When tetragonal Ga4AlP5 (I-4, No. 82) is calculated with DFT-PBEsol, the unit cell volume (20 atoms) is 403.5 Å³.